ZnAs$_{2}$ (P2$_{1}$/c)
functional: DFT-PBEsol
unit cell volume: 550.6 Å³
number of atoms in the cell: 24

ReTaBaNaO$_{6}$ (F$\bar{4}$3m)
functional: DFT-r2SCAN
unit cell volume (Z = 4): 510.4 Å³

CrScSr$_{3}$O$_{6}$ (R$\bar{3}$c)
functional: r2SCAN+U
unit cell volume (hexagonal axes): 889.7 Å³
number of formula units Z: 6

AlIn$_{4}$As$_{5}$ (I$\bar{4}$m2)
functional: optB88-vdW
unit cell volume: 563.1 Å³
number of atoms in the cell: 20

TaFeNi$_{2}$O$_{6}$ (R3)
functional: DFT-HSE06
unit cell volume (hexagonal axes, Z = 3): 314.1 Å³

Al$_{2}$AgAsSe$_{2}$ (I$\bar{4}$m2)
functional: DFT-r2SCAN
unit cell volume (Z = 2): 289.1 Å³
volume per atom: 24.09 Å³

AlPS3 (C2/m)
functional: HSE06+D3(BJ)
unit cell volume: 420.5 Å³
number of atoms in the cell: 20

AlIn$_{2}$Cu$_{3}$O$_{6}$ (C2/m)
functional: PET-OMat-S (machine-learned potential)
unit cell volume (24 atoms): 306.4 Å³
volume per atom: 12.77 Å³